DFT results

- PbLaO2Cl (I4mm, no. 107): r²SCAN+rVV10 volume of the unit cell 202.5 Å³, number of atoms in the cell 10
- Eu2CoSi2O7 (P-42_1m, no. 113): r²SCAN+U cell volume V (24 atoms) 330.5 Å³
- CdZnSi4O10 (Amm2, no. 38): DFT-PBEsol unit cell volume 322.4 Å³, number of formula units Z 2
- CaMgH4 (P4/mmm): DFT-r2SCAN unit cell volume (6 atoms) 64.93 Å³
- Cd3Zn2SeTe4 (I-4m2): DFT-r2SCAN unit cell volume 622.7 Å³, number of formula units Z 2, volume per atom 31.14 Å³
- TaMoSi (Ima2, no. 46): DFT-r2SCAN volume of the conventional unit cell (Z = 4) 182.9 Å³
- ZrPtS2Se2 (P2/m, no. 10): PBE+D3(BJ) cell volume 127.7 Å³, number of atoms in the cell 6, volume per atom 21.29 Å³
- YAu4In (P4/mmm, no. 123): DFT-r2SCAN unit cell volume 121.4 Å³, number of atoms in the cell 6